DFT-PBEsol predicts that Na2Pt2P2S7O in Cm has a volume of the unit cell (Z = 2) of 628.2 Å³. MACE-MPA-0 (machine-learned potential) gives TiRh3 in P63/mmc a volume of the unit cell of 113.7 Å³ and a number of atoms in the cell of 8. DFT (r2SCAN) predicts that the Sr-Zn-Al compound Sr2ZnAl in R3m has a volume of the unit cell (hexagonal axes) of 432.4 Å³, a number of formula units Z of 3 and a volume per atom of 36.04 Å³. DFT (r2SCAN) gives the titanium vanadium telluride Ti6VTe2 in P-62m a volume of the unit cell of 161.9 Å³, a number of atoms in the cell of 9 and a volume per atom of 17.99 Å³. DFT-PBEsol gives AuAg3In in R3m a volume of the unit cell (hexagonal axes, 15 atoms) of 268.3 Å³. DFT (r2SCAN) gives the Sc-Ag-Al compound Sc2AgAl9 in P4/mmm a volume of the unit cell of 202.7 Å³ and a number of formula units Z of 1. DFT (r2SCAN) gives YMn4Au3 in P4/nmm a volume of the unit cell (Z = 2) of 286.1 Å³ and a volume per atom of 17.88 Å³. SCAN+rVV10 gives chalcopyrite CdSnAs2 in I-42d a volume of the unit cell of 448.1 Å³, a number of atoms in the cell of 16 and a volume per atom of 28.00 Å³. r2SCAN+D4 predicts that the rubidium lead chloride RbPb2Cl5 in P2_1/c has a volume of the unit cell (Z = 4) of 901.4 Å³. DFT-PBEsol predicts that the Mn-Co-Pt-Ni compound MnCoPtNi6 in Cm has a volume of the unit cell of 201.2 Å³ and a number of atoms in the cell of 18. N12 gives SnGeSi8 in Cm a volume of the unit cell of 416.0 Å³ and a number of atoms in the cell of 20. r2SCAN+rVV10 gives the scandium nickel boride ScNi2B2 in I4/mmm a volume of the unit cell (10 atoms) of 100.4 Å³ and a volume per atom of 10.04 Å³. DFT (r2SCAN) predicts that the Hf-Ga-Al compound Hf2Ga2Al3 in C2/m has a volume of the unit cell (14 atoms) of 239.0 Å³. HSE06+D3 gives TlAl7P8S32 in I-4 a volume of the unit cell (Z = 2) of 2060 Å³. r2SCAN-L predicts that the Cd-Pt-Al compound CdPtAl5 in P4/mmm has a volume of the unit cell (Z = 1) of 123.5 Å³. r2SCAN+rVV10 gives Cs2Ra2SbBr3 in R-3m a volume of the unit cell (hexagonal axes) of 1110 Å³ and a number of atoms in the cell of 24. PET-OMAD-S (machine-learned potential) gives the lithium lead selenide Li2PbSe2 in P-3m1 a volume of the unit cell of 111.6 Å³, a number of atoms in the cell of 5 and a volume per atom of 22.32 Å³. rev-vdW-DF2 gives HfTa2S2Se4 in P3m1 a volume of the unit cell of 203.6 Å³ and a number of atoms in the cell of 9. r2SCAN+rVV10 predicts that the rubidium antimonide RbSb in P2_12_12_1 has a volume of the unit cell (Z = 8) of 669.6 Å³. DFT-PBEsol gives rock salt NaH a volume of the unit cell (8 atoms) of 110.0 Å³. vdW-DF3-opt1 predicts that NaAgLiRhH6 in F-43m has a volume of the unit cell (40 atoms) of 349.8 Å³ and a volume per atom of 8.745 Å³. DFT (r2SCAN) gives the Ni-Ir-Pt compound Ni8IrPt2 in P-1 a volume of the unit cell of 131.0 Å³ and a number of formula units Z of 1. DFT (r2SCAN) gives CaLu2O4 in Pnma a volume of the unit cell (28 atoms) of 367.6 Å³ and a volume per atom of 13.13 Å³. DFT-PBEsol predicts that the Y-Pd-Au-Ag compound YPdAuAg in I-4m2 has a volume of the unit cell of 145.4 Å³, a number of atoms in the cell of 8 and a volume per atom of 18.17 Å³.